ZrTiSe2Te2 (P3m1) (-1% uniaxial strain along [11-20]) was studied in DFT (LDA), where its density of states N(E) averaged over approximately EF ± 0.2 eV equals 0.349 states/eV per atom. Within OFR2, AgPdPt4Si2 (Cm) is found to have a density of states N(E) averaged over approximately EF ± 0.2 eV of 0.360 states/eV per atom. Within MS-PBEl, Nb2TaMo4 (R3m) is found to have a density of states N(E) averaged over approximately EF ± 0.2 eV of 0.508 states/eV per atom. C4GeMoW2 (P3m1) (constrained to the W2MoSiC4 lattice) was studied in r2SCAN-L, where its density of states N(E) averaged over approximately EF ± 0.2 eV equals 0.485 states/eV per atom. Within hybrid DFT (HSE06), W2RhAg (I4/mmm) is found to have a density of states N(E) averaged over approximately EF ± 0.2 eV of 0.644 states/eV per atom and a Fermi-surface average of vF of 4.410 10⁵ m/s. Within BEEF-vdW, a film with its surfaces parallel to the (100) planes of Ni2PdZr2 (film thickness ~10 Å, plane indexed on the ordered lattice) is found to have a density of states N(E) averaged over approximately EF ± 0.2 eV of 0.772 states/eV per atom. Within r2SCAN+rVV10, Nb3Ru (Pm-3n) is found to have a density of states N(E) averaged over approximately EF ± 0.2 eV of 0.663 states/eV per atom. γ-CMo (ε_biax = +0.75% in the (0001) plane) was studied in DFT (r2SCAN), where its density of states N(E) averaged over approximately EF ± 0.2 eV equals 0.201 states/eV per atom, its Fermi-surface average of vF equals 5.791 10⁵ m/s, its total energy per atom referenced to zero strain equals 2.832 meV per atom and its ⟨σ∥⟩ (tension positive) equals 5.738 GPa.